Formula & Symmetry & Functional & Valence spin splitting [meV] & Valence spin splitting coefficient α [eV Å] & Conduction spin splitting [meV] & Conduction spin splitting coefficient α [eV Å] \\
\hline
WZnCa$_{2}$O$_{6}$ & C2/m & r2SCAN + spin-orbit coupling & 0.00 & 0.00 & 0.00 & 0.00 \\